First-principles data

AlSiCN (P3m1), gap: HSE06, wavelength: 193, period: 100, width: 30, height: 150; r2SCAN+U with the gap of HSE06, with independent particles; refractive index n of the film at 193 nm 3.33; film k at 193 nm 0.71